First-principles data

[r2SCAN] SnY3C (Pm-3m): density = 5.66 g/cm³, energy above competing phases = -33 meV/atom, cohesive energy = 5.43 eV/atom, states at Fermi level = 0.44 per eV per atom
[PBE] Li3Si (Cmmm): density = 1.25 g/cm³, cohesive energy = 2.57 eV/atom, states at Fermi level = 0.27 per eV per atom
[PBE] Al3Hf2C4 (P63/mmc): density = 7.55 g/cm³, energy above competing phases = -1 meV/atom, cohesive energy = 6.54 eV/atom, states at Fermi level = 0.10 per eV per atom
[r²SCAN+rVV10] CsGeClF2 (P21/m): density = 3.71 g/cm³, energy above competing phases = 61 meV/atom, cohesive energy = 3.90 eV/atom
[r2SCAN] LaYCl6 (P-1): density = 3.56 g/cm³, cohesive energy = 4.67 eV/atom
[r²SCAN+rVV10] Mn2CsPSe (I4mm): density = 4.65 g/cm³, energy above competing phases = 2 meV/atom, cohesive energy = 3.74 eV/atom
[r2SCAN] perovskite AlTi3C, -2.25% biaxial strain parallel to (001): density = 4.339 g/cm³, mean distance to the nearest neighbour = 2.219 Å, shortest distance from Ti to its first shell of neighbours = 2.037 Å, longest distance from Ti to its first shell of neighbours = 2.106 Å, strain normal to the (001) plane = 1.067 %
[r²SCAN+rVV10] AgCrK4P3 (P21/m): density = 2.80 g/cm³, energy above competing phases = 36 meV/atom, cohesive energy = 2.80 eV/atom